DFT results

r2SCAN run on HoNi2Al5 (space group Immm), interstitial Cl (remark: 4f moments left out) finished: binding energy of one added Cl atom = -0.55 eV, volume that one added Cl atom takes up = 22.0 Å³, change of the cell's net moment with one Cl atom added = 0.00 μB
r2SCAN+rVV10 run on C₁₀H₁₀Cl₂N₂O₈ (space group P2₁/c) finished: electron mass (at 10° from a) = 2.2 m_e, electron mass (along b) = 8.5 m_e, electron mass (at 10° from the normal to the ab plane) = 11 m_e
r2SCAN run on Sr₅Ni₂Bi (space group I4/mcm) finished: field gradient Vzz (Ni) = 1.95 ×10²¹ V/m², field gradient's asymmetry (Ni) = 0.62, quadrupole coupling size (Ni) = 7.62 MHz, highest NQR line (Ni) = 4.05 MHz, field gradient Vzz (Bi) = 9.30 ×10²¹ V/m², field gradient's asymmetry (Bi) = 0.00
r2SCAN run on BiSc₃S₆ (space group P2₁/m) finished: elastic constant (C46) = -1.8 GPa
r2SCAN+rVV10 run on P63/mmc AuSn(0001) on P21/m ZrSe3(001) finished: shortest distance across = 2.79 Å
HSE06 run on orthorhombic Na₂Fe(PO₄)F finished: calculated least direct gap = 3.68 eV
r2SCAN+rVV10 run on ScTe (space group P6̄m2) finished: colour CIELAB (L*) = 66, colour CIELAB (a*) = -2, colour CIELAB (b*) = -1, colour CIELAB (C*) = 2
r2SCAN run on Au₈ZnAl₂ (space group C2/m) finished: volume = 17.4 Å³/atom